Compound & Space group & Theory & Conventional cell volume (Z = 4) [Å³] \\
\hline
BaCrF7 & P21/c & r²SCAN+U & 510.8 \\